compound  space group  system  functional  remark  result
Ti-Co-Al compound TiCo₆Al₅  No. 65  -  r2SCAN  -  principal EFG component V_zz at the Ti site -0.20 ×10²¹ V/m²; quadrupole asymmetry parameter for titanium 0.93; magnitude of e²qQ/h at the Ti site 1.21 MHz; highest pure quadrupole resonance frequency of titanium 0.235 MHz
lithium manganese tantalum oxide (Li₄MnTaO₆)  No. 5  -  r2SCAN+U  -  per-atom electron population of the occupied Mn(3d) states 4.9; centre of gravity of the occupied Mn 3d states with respect to the top of the valence band -4.13 eV; per-atom electron population of the occupied Ta(5d) states 2.4; centre of gravity of the occupied Ta 5d states with respect to the top of the valence band -5.30 eV; per-atom electron population of the occupied O(2p) states 5.1; centre of gravity of the occupied O 2p states with respect to the top of the valence band -3.75 eV
Zn2Ga3Al2  Immm  -  r2SCAN  -  principal EFG component V_zz at the Zn site -3.26 ×10²¹ V/m²; quadrupole asymmetry parameter for zinc 0.11; magnitude of e²qQ/h at the Zn site 9.63 MHz; highest pure quadrupole resonance frequency of zinc 2.88 MHz; principal EFG component V_zz at the Al site 0.40 ×10²¹ V/m²; quadrupole asymmetry parameter for aluminum 0.32
Al2Sn(BO3)2F2  I41/amd  B vacancy  r2SCAN with HSE06 band edges  -  trap depth E_c − E_t (+/-) 4.36 eV; trap level E_t − E_v (-/2-) 2.43 eV; trap depth E_c − E_t (-/2-) 2.90 eV; trap level E_t − E_v (2-/3-) 3.57 eV; trap depth E_c − E_t (2-/3-) 1.76 eV
radium strontium hydride (Ra₄SrH₁₀)  No. 166  -  r2SCAN  -  per-atom electron population of the occupied H(1s) states 1.7; centre of gravity of the occupied H 1s states with respect to the top of the valence band -1.60 eV
potassium uranium bromide (KUBr₆)  No. 12  -  r2SCAN+rVV10  -  m_e* 11.00 mₑ
S₅Sc₄Se  No. 12  p-type transport  HSE06 + SOC  -  S at carrier concentration 1e+18 cm⁻³ and T = 300 K 492 uV/K; S at carrier concentration 1e+19 cm⁻³ and T = 300 K 302 uV/K; S at carrier concentration 1e+20 cm⁻³ and T = 300 K 157 uV/K; S at carrier concentration 1e+21 cm⁻³ and T = 300 K 54 uV/K
magnesium zinc selenide (MgZn₇Se₈)  No. 216  interstitial H, Δμ at the growth limit of lowest defect ΔH_f  r2SCAN with HSE06 band edges  -  formation energy for E_F in the middle of the band gap 1.97 eV
Sr2MgAu3In4  P-4m2  -  r2SCAN  -  reflectance at 450 nm 49 %; reflectance at 550 nm 58 %; reflectance at 633 nm 65 %; reflectance at 650 nm 64 %
BaAl2Si2O8  P-3  holes  r2SCAN + SOC  The holes are so heavy that they may hop rather than move in bands, which the calculation assumes  S at carrier concentration 1e+18 cm⁻³ and T = 900 K 908 uV/K; S at carrier concentration 1e+19 cm⁻³ and T = 900 K 710 uV/K; S at carrier concentration 1e+20 cm⁻³ and T = 900 K 512 uV/K; S at carrier concentration 1e+21 cm⁻³ and T = 900 K 314 uV/K
cesium silver barium chloride (Cs₂Ag₂BaCl₆)  No. 12  -  r2SCAN+rVV10  -  effective electron mass at 4° to the a* axis 0.42 mₑ; electron effective mass along [010] 0.51 mₑ; effective mass of electrons at an angle of 4° to the crystallographic c axis 0.58 mₑ
P2/c InTaO4(010) on I4/mmm Ba2ZrO4(110)  -  -  r2SCAN+rVV10  -  work per unit area to separate the interface into two free surfaces 1.68 J/m^2; shortest film–substrate distance 2.02 Å; interface dipole potential step ΔV 0.572 eV